First-principles data

- orthorhombic KHg₂CoO₄ in I222: r2SCAN+U NV (300 K) 7.3e+19 cm^-3, energy offset ΔE to the next same-spin valence band 0.51 eV, depth of the opposite-spin valence-band top below the VBM 0.11 eV
- monoclinic CoTiV₄O₁₂ in C2: r2SCAN+U NV (300 K) 5e+20 cm^-3, energy offset ΔE to the next same-spin valence band 0.00 eV, depth of the opposite-spin valence-band top below the VBM 1.13 eV
- Ce2CdZnAs2O2 in P-4m2: DFT-r2SCAN NV (300 K) 9.8e+20 cm^-3, energy offset ΔE to the next same-spin valence band 0.00 eV, depth of the opposite-spin valence-band top below the VBM 0.75 eV
- monoclinic CsV₃O(PO₄)(P₂O₇)₂ in Cm: r2SCAN+U NV (300 K) 2.2e+20 cm^-3, energy offset ΔE to the next same-spin valence band 0.11 eV, depth of the opposite-spin valence-band top below the VBM 1.28 eV
- cubic Ba₂YbCmO₆ in Fm3̄m: DFT-r2SCAN NV (300 K) 1.9e+20 cm^-3, energy offset ΔE to the next same-spin valence band 0.05 eV, depth of the opposite-spin valence-band top below the VBM 0.87 eV
- cubic RbK₄Pu₃O₁₂ in Im3̄m: DFT-r2SCAN NV (300 K) 2e+20 cm^-3, energy offset ΔE to the next same-spin valence band 0.01 eV, depth of the opposite-spin valence-band top below the VBM 0.90 eV
- RbBiCrCl6 in C2: r2SCAN+U+rVV10 NV (300 K) 4.9e+20 cm^-3, energy offset ΔE to the next same-spin valence band 0.84 eV, depth of the opposite-spin valence-band top below the VBM 1.90 eV
- orthorhombic K₂Cu₂(SO₄)₃ in P2₁2₁2₁: DFT-r2SCAN NV (300 K) 4.3e+20 cm^-3, energy offset ΔE to the next same-spin valence band 0.00 eV, depth of the opposite-spin valence-band top below the VBM 0.48 eV
- K2TlNpF8 in I-4m2: DFT-r2SCAN NV (300 K) 2.4e+20 cm^-3, energy offset ΔE to the next same-spin valence band 0.14 eV, depth of the opposite-spin valence-band top below the VBM 0.34 eV
- monoclinic CsGeVI₆ in C2: r2SCAN+U+rVV10 NV (300 K) 7.4e+19 cm^-3, energy offset ΔE to the next same-spin valence band 0.53 eV, depth of the opposite-spin valence-band top below the VBM 0.23 eV
- orthorhombic CrAsSe₃ in Pnma: r2SCAN+rVV10 NV (300 K) 2e+19 cm^-3, energy offset ΔE to the next same-spin valence band 0.01 eV, depth of the opposite-spin valence-band top below the VBM 0.25 eV
- monoclinic Gd₄Al₄O₁₁ in Pm: DFT-r2SCAN NV (300 K) 1.7e+19 cm^-3, depth of the opposite-spin valence-band top below the VBM 0.04 eV
- Ca3Cr2Si4O14 in C2/c: r2SCAN+U NV (300 K) 4e+20 cm^-3, energy offset ΔE to the next same-spin valence band 0.19 eV, depth of the opposite-spin valence-band top below the VBM 0.17 eV
- triclinic C₂₂H₂₈MnN₄O₆ in P1̄: r2SCAN+rVV10 NV (300 K) 1.1e+21 cm^-3, energy offset ΔE to the next same-spin valence band 0.20 eV, depth of the opposite-spin valence-band top below the VBM 1.88 eV
- monoclinic lanthanum cobalt manganite in C2/m: r2SCAN+U NV (300 K) 1.7e+19 cm^-3, energy offset ΔE to the next same-spin valence band 0.04 eV, depth of the opposite-spin valence-band top below the VBM 0.18 eV
- Li4PbCu3F12 in Im-3: DFT-r2SCAN NV (300 K) 6.3e+19 cm^-3, energy offset ΔE to the next same-spin valence band 0.13 eV, depth of the opposite-spin valence-band top below the VBM 0.41 eV